First-principles data

Formula, Symmetry, Functional, Remark, Result
AlB2-type VB2, "P6/mmm, no. 191", LAK, -, unit cell volume (3 atoms) 23.73 Å³; volume per atom 7.909 Å³
rhombohedral Co3V3O8, "R-3m, no. 166", r2SCAN meta-GGA, -, unit cell volume (hexagonal axes) 434.7 Å³; number of formula units Z 3
ZnMo2O2(P2O7)2, P-421c, r²SCAN+U, -, unit cell volume 852.4 Å³; number of atoms in the cell 46; volume per atom 18.53 Å³
rhombohedral TlSbF6, "R-3, no. 148", HSE06 hybrid DFT, -, "unit cell volume (hexagonal axes, 24 atoms) 433.6 Å³"
orthorhombic MnPd2, "Cmcm, no. 63", r2SCAN meta-GGA, not the ground state, unit cell volume (Z = 4) 180.6 Å³
monoclinic Hg2Al4GeSiAs8, "Pm, no. 6", r²SCAN+rVV10, -, unit cell volume 375.2 Å³; number of formula units Z 1; volume per atom 23.45 Å³
trigonal Bi3RuTi2O9, "P-3m1, no. 164", r2SCAN meta-GGA, -, unit cell volume (15 atoms) 186.5 Å³
rhombohedral PbIn, "R-3m, no. 166", DFT (PBE), -, "unit cell volume (hexagonal axes, Z = 3) 179.6 Å³"